Simulation summary

Crystal & Symmetry & System & Theory & Remark & Result \\
\hline
tetragonal AlCdInTe$_{4}$ & I$\bar{4}$ & - & HSE06+D3 & - & calculated bandgap 2.01 eV \\
Ni(001)/Si-ended Mo$_{3}$Si(110) & - & - & r²SCAN+rVV10 & - & interface spacing 1.56 Å \\
C8H14ClGaN6S2 & P-1 & O on Cl's site & r²SCAN+rVV10 with HSE06 band edges & - & charge-state transition level (0/1-) referenced to the VBM 0.72 eV; charge-state transition level (0/1-) under the CBM 1.56 eV \\
triclinic calcium arsenate fluoride apatite & - & - & r2SCAN & - & mean net atomic charge of Ca from Bader analysis 1.66 e; mean net atomic charge of As from Bader analysis 2.79 e; mean net atomic charge of O from Bader analysis -1.32 e; mean net atomic charge of F from Bader analysis -0.85 e \\
tetragonal Co$_{3}$Ga$_{4}$Mn & P4/mmm & +3% uniaxial strain along [001], other dimensions held & r2SCAN & - & density of states within about 0.2 eV of the Fermi energy 0.492 states/eV per atom; DOS spin polarization near E$_{F}$ -2.80 %; maximum site-projected spin moment 3.462 Bohr magnetons; energy relative to the unstrained structure 10.70 meV atom⁻¹; uniaxial stress (tension positive) 2.796 GPa \\
monoclinic BiF$_{8}$Ta & P2$_{1}$/m & holes & r²SCAN with spin–orbit coupling & The holes are so heavy that they may hop rather than move in bands, which the calculation assumes & maximum PF/τ at room temperature 9.6 ×10¹⁰ W/(m K² s); maximum PF/τ at 600 K 18 ×10¹⁰ W/(m K² s); maximum PF/τ at 900 K 22 ×10¹⁰ W/(m K² s) \\
tetragonal MgPd$_{14}$Ta & P4/mmm & - & r2SCAN & - & volume-normalized absorption cross section of a small nanosphere in water (400–700 nm) 13 μm²/μm³; volume-normalized absorption cross section of a small nanosphere in water (700–1350 nm) 3.9 μm²/μm³ \\
monoclinic Rh$_{2}$Te$_{6}$V & C2/m & - & r²SCAN+rVV10 & - & Rh 4d PDOS at E$_{F}$ (states/eV/Rh atom) 0.27; V 3d PDOS at E$_{F}$ (states/eV/V atom) 0.93; Te 5s PDOS at E$_{F}$ (states/eV/Te atom) 0.007; Te 5p PDOS at E$_{F}$ (states/eV/Te atom) 0.31 \\
NiAl5 & I4/mcm & - & r2SCAN & - & shear modulus of elasticity 60 GPa; E-modulus 150 GPa \\
MgScO(BO3) & Pmc21 & - & r²SCAN shifted to the HSE06 gap & - & a-axis refractive index at 589 nm 1.76; real part of the refractive index for E ∥ b at 589 nm 1.82; refractive index at 589 nm for light polarized along c 1.78 \\
Fm-3m PbTe(110) on C2/m Y2Si2O7(010) & - & - & r²SCAN+rVV10 & - & work of separation 0.81 J m⁻²; shortest film–substrate distance 2.32 Å; interface dipole (ID) 1.66 eV \\
Y4Zr3O12 & P1 & - & r2SCAN & - & highest electromechanical coupling k² in the thickness-shear mode 1.7 %; maximum effective transverse piezoelectric coefficient e$_{31}$,f 0.73 C m⁻²; maximum harvesting FOM (e$_{31}$,f)²/(ε_0ε_r) 2.6 GPa \\
Ba6IrCu & R-3 & - & r2SCAN & - & ΔH$_{f}$ -0.11 eV per atom \\
monoclinic Ni$_{3}$PtSi$_{4}$ & P2$_{1}$/m & dilute B dopant on a Si site (B$_\text{Si}$) & r2SCAN & - & solution energy referenced to the solute chemical potential at saturation 0.95 eV; solute misfit volume -6.8 Å³ per solute atom \\
monoclinic vanadium diphosphide & C2/m & +1.6% uniaxial strain along [001] & HSE06 & - & density of states within about 0.2 eV of the Fermi energy 0.060 states/eV per atom; energy relative to the unstrained structure 3.727 meV atom⁻¹; uniaxial stress (tension positive) 5.588 GPa \\
cubic Co$_{2}$InMn & Fm$\bar{3}$m & - & r2SCAN & doubtful: the cells may be in different spin or electronic states, so their differences needn't come from the stated change & minimum optical phonon frequency ω$_{min}$ at the Γ point (imaginary modes negative) 174.6 cm⁻¹ \\
Cs2TiF4Cl2 & C2/m & (010) surface, 13.7 Å film & HISS+SOC & - & calculated smallest valence-to-conduction band gap at the same k-point 5.502 eV \\
monoclinic Co$_{2}$Lu$_{2}$NP$_{2}$ & C2/m & - & r2SCAN & - & maximum on-site magnetic moment 1.04 Bohr magnetons; μ_0M_s 0.28 T; magnitude of the spin polarization at the Fermi level 44 %; FM stabilisation energy against the most favourable competing order 6 meV per magnetic atom \\
layered perovskite Li$_{2}$O$_{7}$SrTa$_{2}$ & I4/mmm & n-type conduction & HSE06 with spin–orbit coupling & - & maximum PF/τ at room temperature 6.9 ×10¹⁰ W/(m K² s); maximum PF/τ at 600 K 20 ×10¹⁰ W/(m K² s); maximum PF/τ at 900 K 33 ×10¹⁰ W/(m K² s) \\
tetragonal AsLaPt & I4$_{1}$md & - & HSE06 & - & calculated bandgap 0.00 eV \\
monoclinic Ba$_{2}$CdS$_{6}$U & C2/m & - & r²SCAN+rVV10 & - & splitting of the top two valence bands 0.19 eV \\
rhombohedral GeO$_{6}$TeTl$_{2}$ & R3 & - & r²SCAN+rVV10 & - & calculated energy band gap of an isolated layer 3.57 eV; calculated E$_{g}$,dir (monolayer) 3.86 eV; calculated monolayer bandgap with SOC 3.51 eV \\
tetragonal CaGa$_{2}$Pd$_{2}$ & I4/mmm & - & r2SCAN & - & d$_{NN}$(Pd–Ga) 2.51 Å; d$_{NN}$(Ca–Ga) 3.23 Å \\
CeUBr2Cl4 & Pm & - & r²SCAN+U & - & highest spin moment in any atom-centred sphere 2.77 Bohr magnetons \\